compound; space group; system; functional; remark; result; lab value
Mn2Fe3Al3; Immm; -; r2SCAN; metallic, and in good metals electrons carry most of the heat; "B/G 2.48; P-wave velocity VP 5.66 km s⁻¹; transverse acoustic velocity 2.90 km s⁻¹; Debye-averaged speed of sound 3.24 km s⁻¹; Debye temperature θD 409 K; minimum lattice thermal conductivity 1.1 W m⁻¹ K⁻¹"; -
Np3TlK4Se8; R-3m, #166; -; r2SCAN+rVV10; -; D(EF) with spin-orbit interaction 0.46 per eV per atom; -
Y3NiIn5; P-62m; -; r2SCAN; -; "Ni–In nearest-neighbor distance 2.81 Å; In–In nearest-neighbor distance 2.91 Å; Y–Ni nearest-neighbor distance 2.91 Å"; -
Al2Mg3N4; C2/c, #15; -; HISS; -; "calculated Eg (HISS) 4.99 eV; calculated HISS minimum direct gap minus fundamental gap 0.00 eV"; -
Al3CrHf2; R-3m, #166; -; r2SCAN; -; "volume dependence of the magnetic moment, ∂ln m/∂ln V 1.00; modulus of hydrostatic compression 123 GPa"; -
Zn2TlRb2F7; I4/mmm, #139; -; r2SCAN; -; hole effective mass in the ab plane 1.3 m_e; -
Mg2NiO4; Imma; -; GW (G0W0@r2SCAN); -; "quasi-particle pole strength at the valence band top 0.69; renormalisation factor Z at the conduction-band minimum 0.68"; -
CdZn8Se9; Cm, #8; pair arrangement: intermediate; PBEsol; -; "calculated largest eigenvalue gap in the neighborhood of the Fermi level 1.109 eV; calculated highest occupied to lowest unoccupied eigenvalue gap 1.109 eV"; -
SbSeBr; Pnma, #62; -; r2SCAN+rVV10; -; "E_hull 10 meV atom⁻¹; E_coh 2.81 eV/atom; crystal density 5.30 g/cc; ΔHf (incl. SOC) -0.473 eV/atom"; density 5.57 g/cm³ (298 K, X-ray)
defect chalcopyrite Ga2ZnS4; -; N_S; r2SCAN with HSE06 band edges; -; "zero-phonon line for electron capture in charge state 0 2.16 eV; structural relaxation energy after a defect of charge 0 captures an electron 0.55 eV; average phonon energy for electron capture in charge state 0 35 meV; lower bound on the HR factor for electron capture at charge 0 15.7; classical NMP barrier (e⁻ capture, initial charge state 0) 1.18 eV; peak emission energy Eem for electron capture at charge 0 (if radiative) 1.61 eV"; -
TiS; P-6m2, #187; isolated Sb impurity; r2SCAN; "it replaces S; with a chemical potential of -2.97 eV for the replaced atom"; enthalpy of dissolution of the solute from its elemental form 0.82 eV; -
Cs2TlCu2Cl6; C2/m; -; r2SCAN+U+rVV10; -; "abs. cross section per particle volume (small sphere in water, 400–700 nm) 4.3 μm²/μm³; abs. cross section per particle volume (small sphere in water, 700–1350 nm) 9.8 μm²/μm³"; -
Sn3Nb4Zr4Ge; Amm2, #38; -; r2SCAN; -; "crystal density 7.816 g/cc; average nearest-neighbour interatomic distance 2.853 Å; lattice parameter a 5.675 Å; unit-cell edge length b 5.673 Å; lattice parameter c 15.38 Å; avg. distance from Sn to its 9 NNs 2.913 Å"; -
GaIrBa; P4/nmm, #129; -; r2SCAN+rVV10; -; bulk modulus B0 35 GPa; -
WSc2O5; P2_1/c, #14; -; r2SCAN; -; volume 11.4 Å³/atom; -
Sn2AuAgSe4; Fmm2, #42; -; r2SCAN+rVV10; -; DOS at EF 0.15 per eV per atom; -
alpha-Pt2Si; -; -; WC; -; "DOS within ~0.2 eV of EF 0.251 states/eV per atom; ⟨vF⟩ 10.46 10⁵ m/s"; -
SrBa3Te4; Cmmm, #65; -; r2SCAN+rVV10; -; "C44 12.6 GPa; C55 35.9 GPa; C66 12.7 GPa"; -
1L WS2 with an Al2Hf2O7 overlayer; -; -; r2SCAN; "a learned potential made the glass; this method failed its lab check"; "insulator mass density ρ 6.537 g/cc; high-frequency dielectric constant of the insulator 3.517"; -
Zn6In5GaAs6Te6; Pm; -; G0W0 with spin-orbit coupling; -; calculated energy gap 1.20 eV; -
fresnoite (TiBa2Si2O8); -; -; r2SCAN; -; "highest longitudinal piezoelectric constant e 1.06 C m⁻²; maximum d33 over all directions 18.2 pC/N; maximum shear piezoelectric response d_shear 43.9 pC/N; hydrostatic charge coefficient dh (absolute value) 5.6 pC/N; piezoelectric voltage constant g33 maximized over crystal orientation 137 mV m/N; highest thickness coupling coefficient k_t² 8.1 %"; -
Ru3Zr3Ge2B; P-62m, #189; -; r2SCAN; -; "Fermi-level DOS projected onto Zr 4d orbitals (per eV per Zr atom) 0.26; Fermi-level DOS projected onto Ru 4d orbitals (per eV per Ru atom) 0.65; Fermi-level DOS projected onto Ge 4s orbitals (per eV per Ge atom) 0.013; Fermi-level DOS projected onto Ge 4p orbitals (per eV per Ge atom) 0.057; Fermi-level DOS projected onto B 2p orbitals (per eV per B atom) 0.099"; -
YbPSe4; P-1, #2; -; r2SCAN+rVV10; -; net magnetization 0.00 μB/atom; -
Tl2ZnSnSe4; I-42m; -; HSE06; -; calculated energy gap 0.96 eV; -